Calculated properties

Crystal, Symmetry, Case, Method, H–host binding energy for a single guest atom [eV], Lattice volume expansion due to a single hydrogen interstitial [Å³], net cell magnetic moment change ΔM for one added H atom [μB]
YMg5Ge, I4/mmm, interstitial H, r²SCAN, 0.54, -0.6, 0.00
Co2Rh2Ga3Al, "Pn-3m, No. 224", point defect H_i, r²SCAN, -0.96, 4.6, 0.09